When interstitial Na (Na_{i}) in triclinic K5Na3Mo4O16 (space group P1) (at the allowed chemical potentials that minimize its formation energy) is calculated with r2SCAN with HSE06 band edges (remark: further charges may be stable), the midgap formation energy is -0.52 eV.
We ran HSEsol on RhPt5 (space group C2/m) (+2.4% uniaxial strain along [100]) and found that its density of electronic states g(E) within roughly 0.2 eV on either side of the Fermi level is 1.248 states/eV per atom, its strain energy is 3.260 meV per atom and its uniaxial stress (+ tensile, − compressive) is 2.279 GPa.
When trigonal NbTi4Mo (space group P3m1) is calculated with PBEsol, the wavenumber of the lowest-lying optical phonon at the Brillouin zone centre (negative if imaginary) is 73.93 cm^-1.
We ran r²SCAN on tetragonal Mg2MoRh5B2 (space group P4/mbm) and found that its closest Rh–B contact distance is 2.14 Å, its closest Mo–Rh contact distance is 2.64 Å and its closest Mg–B contact distance is 2.71 Å.
When orthorhombic Fe2NiB (space group Pnma) is calculated with r²SCAN, the log-log slope of magnetic moment versus volume is 0.87 and the bulk modulus is 201 GPa.
We ran r²SCAN on tetragonal AgBS2O8 (space group P4/ncc) and found that its closest S–O contact distance is 1.43 Å, its closest B–O contact distance is 1.46 Å and its closest Ag–O contact distance is 2.70 Å.
When trigonal SnGe3C2 (space group P3m1) is calculated with r²SCAN, the density of electronic states g(E) within roughly 0.2 eV on either side of the Fermi level is 0.116 states/eV per atom.
We ran r2SCAN with HSE06 band edges on an Y-site vacancy (V_{Y}) in monoclinic Y3ONS2 (space group C2/m) (atomic position 4i: 0.2, 0, 0.67) and found that its charge-state transition level (-3/-2) referenced to the VBM is 1.85 eV and its charge-state transition level (-3/-2) under the CBM is 1.39 eV.
We ran r2SCAN+rVV10 on monoclinic ZnGeF4 (space group C2/c) and found that its mean phonon frequency ⟨ω⟩ for Zn atoms is 181 cm^-1, its mean phonon frequency ⟨ω⟩ for Ge atoms is 165 cm^-1 and its mean phonon frequency ⟨ω⟩ for F atoms is 260 cm^-1.
When orthorhombic lithium iron(II) phosphate (space group Pnma) is calculated with r2SCAN+U, the Fe 3d electron count per atom (filled states) is 6.2, the Fe 3d-band center vs. VBM (occupied states) is -3.21 eV, the P 3p electron count per atom (filled states) is 1.1, the P 3p-band center vs. VBM (occupied states) is -6.48 eV, the O 2p electron count per atom (filled states) is 5.1 and the O 2p-band center vs. VBM (occupied states) is -4.25 eV.
We ran r2SCAN with HSE06 band edges on a substitutional In impurity at the Zn site (In_{Zn}) in zinc aluminate spinel (space group Fd-3m) (at the allowed chemical potentials that minimize its formation energy) (remark: further charges may be stable) and found that its E_f(q = +1, E_F = E_VBM) is -2.82 eV and its E_f(q = -1, E_F = E_VBM) is 8.71 eV.
When triclinic C14H12N2S4 (space group P-1) is calculated with BEEF-vdW (remark: doubtful: it includes the strain energy of another functional's geometry), the E_form is 0.01 eV atom⁻¹.
We ran HSE06 + SOC on electrons in Nb3S5 (space group P1) and found that its 900 K Seebeck coefficient when doped to 1e+18 carriers per cubic centimeter is 32 μV K⁻¹, its 900 K Seebeck coefficient when doped to 1e+19 carriers per cubic centimeter is 29 μV K⁻¹, its 900 K Seebeck coefficient when doped to 1e+20 carriers per cubic centimeter is -3 μV K⁻¹ and its 900 K Seebeck coefficient when doped to 1e+21 carriers per cubic centimeter is -61 μV K⁻¹.
We ran r²SCAN on monoclinic Ba8AuZn2 (space group C2/m) and found that its total spin mag. moment incl. SO coupling is 0.84 μB per formula unit.
When tetragonal Tl5Hg2I4Br5 (space group I4/mcm) is calculated with r2SCAN+rVV10, the density of states effective mass for electrons is 2.7 m_0, the effective density of states in the conduction band at 300 K is 1.1e+20 cm^-3, the energy separation to the next conduction band is 0.00 eV, the m_h is 1.8 m_0, the hole density-of-states effective mass is 1.6 m_0 and the effective density of states in the valence band at 300 K is 5.2e+19 cm^-3.
When orthorhombic La2Ir2Ga (space group Immm) is calculated with r²SCAN, the σ_abs/V for a small spherical nanoparticle in water at λ = 400–700 nm is 13 μm²/μm³ and the σ_abs/V for a small spherical nanoparticle in water at λ = 700–1350 nm is 5.6 μm²/μm³.
We ran SCAN on pyrochlore Y2Ti2O7 (space group Fd-3m) and found that its magnetic moment is 0.00 μ_B/atom.
When Zr3VIn2C2 (space group P3m1) is calculated with r²SCAN, the E_form is -0.68 eV atom⁻¹.
When orthorhombic C15H16N4O4 (space group C222_1) is calculated with r2SCAN+rVV10, the density of states effective mass for electrons is 6.4 m_0, the effective density of states in the conduction band at 300 K is 4.1e+20 cm^-3, the energy separation to the next conduction band is 0.00 eV, the m_h is 8.2 m_0, the hole density-of-states effective mass is 11 m_0 and the effective density of states in the valence band at 300 K is 8.9e+20 cm^-3.
We ran LDA on InScN2 (space group P-3m1) (P-3m1 order with 25% unlike pairs) and found that its calculated electronic band gap is 0.82 eV.
We ran r²SCAN on hexagonal Ba3La (space group P-6m2) and found that its density of electronic states g(E) within roughly 0.2 eV on either side of the Fermi level is 1.453 states/eV per atom, its average band velocity magnitude at E_F is 2.154 10⁵ m/s, its isotropically averaged Drude plasma energy is 2.454 eV, its free-carrier plasma energy in the ab plane is 2.506 eV, its ω_p ∥ c is 2.347 eV and its bulk resistivity × MFP, directional mean is 26.94 10⁻¹⁶ Ω m².
We ran a dielectric-dependent hybrid + SOC on the LaAl0.75Lu0.25O3/KNbO3 heterojunction, coherently strained to (001)-oriented SrTiO3 and found that its calculated energy gap of LaAl0.75Lu0.25O3 is 6.045 eV and its calculated energy gap of KNbO3 is 2.983 eV.
When monoclinic YSc2In3Te6 (space group C2/m) is calculated with r2SCAN+rVV10, the stiffness matrix element C44 is 32.0 GPa, the stiffness matrix element C55 is 31.8 GPa, the stiffness matrix element C66 is 24.4 GPa, the stiffness matrix element C15 is -13.4 GPa, the stiffness matrix element C25 is 13.6 GPa and the stiffness matrix element C35 is 0.0 GPa.
We ran r2SCAN+rVV10 on monoclinic GaHSe (space group Cm) and found that its mean Ga Bader volume is 17.2 Å³, its mean H Bader volume is 10.2 Å³ and its mean Se Bader volume is 33.7 Å³.
When tetragonal Zr2CuGa2 (space group P4/mbm) is calculated with r²SCAN, the electric field gradient (EFG) V_zz at zirconium nuclei is -7.33 ×10²¹ V/m², the EFG asymmetry parameter η at the Zr site is 0.15, the size of the Zr NMR quadrupolar coupling C_Q is 31.2 MHz, the highest NQR transition frequency for Zr is 9.31 MHz, the electric field gradient (EFG) V_zz at copper nuclei is -2.28 ×10²¹ V/m² and the EFG asymmetry parameter η at the Cu site is 0.00.
When orthorhombic Sc2Te (space group Immm) is calculated with r²SCAN, the largest on-site spin moment (sphere-integrated) is 0.34 Bohr magnetons.
When tetragonal Ga2AlP2Bi (space group I-4m2) is calculated with r²SCAN (remark: doubtful: the gap is so narrow that the bands may be inverted), the electron effective mass is 0.05 m_0.
We ran r²SCAN on Gd2Ni2Cu (space group Immm) and found that its magnetic moment is 2.97 μ_B/atom.
When tetragonal Fr3MnBr5 (space group I4/mcm) is calculated with r2SCAN+U+rVV10, the ab-plane hole mass is 2.6 m_0 and the hole effective mass along the c axis is 10 m_0.
When a (111)-oriented surface of cubic Cr3Co2SiC (space group Fd-3m) is calculated with r²SCAN, the γ_surf is 2.43 J m-2.
We ran r²SCAN on tetragonal Pd5ZnAs (space group P4/mmm) (lattice parameters set to Pd5ZnP values) and found that its wavenumber of the lowest-lying optical phonon at the Brillouin zone centre (negative if imaginary) is 93.13 cm^-1.
When Sr2PtCuN (space group P4/mmm) is calculated with r²SCAN (remark: metallic, and in good metals electrons carry most of the heat), the ratio of bulk to shear moduli (K/G) is 1.87, the speed of longitudinal sound waves is 4.17 km s⁻¹, the S-wave velocity V_S is 2.33 km s⁻¹, the average sound velocity is 2.60 km s⁻¹, the θ_D is 282 K and the minimum phonon thermal conductivity is 0.66 W/m·K.